DFT results

rVV10 gives tetragonal ZrTe (P4/nmm) (+2.4% (001) biaxial strain) a theoretical band gap of 0.0 eV.
r²SCAN predicts that BaAg2Zn3 (P6/mmm) has a width of hyperbolic range of 0.00 eV and a mean interband ε2 from 800 to 2500 nm of 36.
r²SCAN+rVV10 gives rhombohedral LiPu₃Cl₈ (R3̄m) a states at Fermi level with spin-orbit coupling of 0.89 per eV per atom.
r²SCAN+rVV10 shifted to the HSE06 gap gives C15H11I2MnN3 (C2/c) a theoretical onset above band gap of 0.23 eV, an onset of direct absorption at 10 per μm of 3.62 eV, a direct absorption at 589 nm of 0.00 per μm and an efficiency of an ideal solar cell 0.5 μm thick by direct absorption of 2.7 %.
r²SCAN+rVV10 predicts that the (001) tetragonal Ca₂Bi surface (I4/mmm) (terminated by Ca over Bi, from the bulk band edges) has a surface electron affinity of 2.6 eV.
EAM (force field) gives monoclinic Co₃Cu₂Ni (C2/m) a bulk modulus of 160 GPa.
MS-B86bl predicts that tetragonal CaNb₂Pt₂ (I4/mmm) has a density of states within about 0.2 eV of the Fermi level of 0.927 states/eV per atom.
r²SCAN+U shifted to the HSE06 gap gives tetragonal Rb₂KNi₂F₇ (I4/mmm) an onset of direct absorption at 1 per μm of 6.49 eV, a theoretical onset above band gap of 0.23 eV, an onset of direct absorption at 10 per μm of 6.65 eV, a direct absorption at 589 nm of 0.00 per μm and an efficiency of an ideal solar cell 0.5 μm thick by direct absorption of 0.0 %.